Calculations on TaSbSe5 in Pm with PBE+D3(BJ) yield a unit cell volume of 226.9 Å³ and a number of atoms in the cell of 7.
With r2SCAN+rVV10, we obtain for ZnMgSe₂ in P4̄m2, no. 115 a unit cell volume of 96.80 Å³ and a number of formula units Z of 1.
Calculations on GaBP₂ in Pmc2₁, no. 26 with DFT-PBEsol yield a cell volume (Z = 2) of 123.3 Å³.
With BEEF-vdW, we obtain for Os₂Re₂BaSi₄ in C2/m, no. 12 a unit cell volume of 322.7 Å³ and a number of atoms in the cell of 18.
With DFT-r2SCAN, we obtain for Al₃NO₇ in R3m, no. 160 a cell volume (hexagonal axes) of 337.9 Å³, a number of atoms in the cell of 33 and a volume per atom of 10.24 Å³.
With DFT-r2SCAN, we obtain for CuPdLi in P4mm, no. 99 a volume of the conventional unit cell (6 atoms) of 75.54 Å³ and a volume per atom of 12.59 Å³.
Calculations on ZnCd₂HgO₄ in I4̄, no. 82 with DFT-r2SCAN yield a cell volume V of 245.3 Å³ and a number of formula units Z of 2.
With DFT-r2SCAN, we obtain for Hg₄Mg₄SeSTe₆ in Cm, no. 8 a volume of the conventional unit cell of 1042 Å³ and a number of formula units Z of 2.
With BEEF-vdW, we obtain for GaInY in P3m1, no. 156 a volume of the conventional unit cell (Z = 1) of 70.72 Å³ and a volume per atom of 23.57 Å³.
Calculations on Ni₈Co in I4/mmm, no. 139 with DFT-HSE06 yield a unit cell volume (Z = 2) of 202.3 Å³.
Calculations on Li₃AuO₂H₂ in Pmmn, no. 59 with r2SCAN+D4 yield a unit cell volume (Z = 2) of 190.6 Å³ and a volume per atom of 11.91 Å³.
With DFT-PBE, we obtain for Ge₃Si in P3m1, no. 156 a volume of the unit cell of 183.7 Å³ and a number of formula units Z of 2.